Computed values

crystal & symmetry & functional & first-step mass gain due to Al uptake [%] \\
\hline
BaMg$_{3}$Ge$_{2}$ & C2/m, monoclinic & DFT (r2SCAN) & 5.6 \\